Simulation summary

When YAlWO6 (P312) is calculated with RPA@r2SCAN, the ΔEf is -3.0 eV/atom. When monoclinic Ca3P2F (C2/c, #15) is calculated with r2SCAN shifted to the HSE06 gap, the n(0) is 2.46, the high-frequency dielectric constant is 6.04, the refractive index n (λ = 589 nm) is 2.75, the long-wavelength Δn is 0.197, the birefringence at 589 nm is 0.316 and the direct-transition absorption onset at α = 1 × 10⁴ cm⁻¹ is 2.24 eV. We ran r2SCAN+rVV10 with HSE06 band edges on Sn_i in chalcopyrite SnCdAs2 (remark: further charges may be stable) and found that its (2+/1+) charge transition level above the VBM is 0.26 eV, its (2+/1+) charge transition level below the CBM is 0.01 eV, its (1+/0) charge transition level above the VBM is 0.27 eV and its (1+/0) charge transition level below the CBM is 0.00 eV. When CsMnCl3 (R-3m) is calculated with r2SCAN+U+rVV10 shifted to the HSE06 gap, the refractive index for 589 nm light polarised normal to the c axis is 1.77 and the index of refraction for c-polarized light (589 nm) is 1.78. Experimentally, it has a refractive index of 1.692 (I, at 643.3 nm, in the basal plane) and a refractive index of 1.7279 (I, at 546.1 nm, along c). We ran r2SCAN on orthorhombic GaV12As3 (Pmmm, #47) and found that its plasma energy ħω_p is 2.68 eV, its √⟨v_F²⟩ is 1.88 ×10⁵ m/s, its ρ0λ product is 14.7 ×10⁻¹⁶ Ω m², its minimum plasma energy ħω_p is 2.56 eV, its maximum plasma energy ħω_p is 2.86 eV and its product of resistivity and electron mean free path along the most favourable axis is 13.9 ×10⁻¹⁶ Ω m². We ran r2SCAN on CrFe5 (C2/m) and found that its principal EFG component Vzz at the Cr site is 1.61 ×10²¹ V/m², its EFG asymmetry parameter η at the Cr site is 0.55, its magnitude of CQ(Cr) is 5.82 MHz and its frequency of the uppermost Cr NQR line is 3.06 MHz. We ran r2SCAN on the (100) monoclinic GaPdY2 surface (P2_1/m, #11) (outermost layer Ga, subsurface Y) and found that its E_surf is 1.3 J m⁻². We ran r2SCAN on tetragonal Rh3NiLa2Si4 (P-4m2, #115) and found that its magnitude of CQ(Ni) is 9.13 MHz and its frequency of the uppermost Ni NQR line is 4.56 MHz. When V_Se in rhombohedral Sb2SeS2 (R-3m, #166) (in the growth limit that most favours this defect) is calculated with r2SCAN+rVV10 with HSE06 band edges (remark: further charges may be stable), the ΔEf(q = +2) with the Fermi energy at the VBM is -1.39 eV and the ΔEf(q = 0) with the Fermi energy at the VBM is 0.09 eV. We ran r2SCAN+rVV10 on trigonal Ta6ErCsBr18 (P-31c, #163) and found that its principal EFG component Vzz at the Cs site is 3.06 ×10²¹ V/m², its EFG asymmetry parameter η at the Cs site is 0.00, its magnitude of CQ(Cs) is 0.254 MHz, its frequency of the uppermost Cs NQR line is 0.054 MHz, its principal EFG component Vzz at the Ta site is -4.89 ×10²¹ V/m² and its EFG asymmetry parameter η at the Ta site is 0.21. When monoclinic C14H9NOS (P2_1, #4) is calculated with r2SCAN+rVV10, the mean Bader basin volume V_Bader of C is 10.5 Å³, the mean Bader basin volume V_Bader of H is 6.2 Å³, the mean Bader basin volume V_Bader of O is 17.9 Å³, the mean Bader basin volume V_Bader of N is 24.8 Å³ and the mean Bader basin volume V_Bader of S is 24.4 Å³. When orthorhombic TiHf2B2 (Immm, #71) is calculated with r2SCAN, the calculated band gap is 0.0 eV. We ran r2SCAN+rVV10 with HSE06 band edges on a cubic Au(100)/rhombohedral CuGaO2(01-12) stack (remark: this method failed a lab check: a barrier's change between two metals on one substrate) and found that its Schottky barrier height for electrons is 1.14 eV and its Schottky barrier height for holes is 1.30 eV. We ran PBEsol on tetragonal PtHfSr (P4/nmm, #129) and found that its bulk modulus B is 61 GPa. We ran r2SCAN on ZnTe ((001) plane strained biaxially by -1.5%) and found that its density ρ is 5.690 g cm⁻³, its mean nearest-neighbour (NN) spacing is 2.635 angstrom, its shortest Zn–neighbor distance in the first coordination shell is 2.635 angstrom, its maximum distance from Zn to its first-shell neighbors is 2.635 angstrom and its lattice strain Δd/d0 of the (001) planes is 1.610 %. As measured, unstrained ZnTe (cubic, F-43m) has a density of 5.72 g/cm³ (298 K). When monoclinic Al2Ag2TeSe3 (C2, #5) is calculated with r2SCAN+rVV10, the Te 5p-band center vs. VBM (occupied states) is -2.28 eV, the number of electrons in occupied 4p states per Se atom is 4.7 and the Se 4p-band center vs. VBM (occupied states) is -2.96 eV.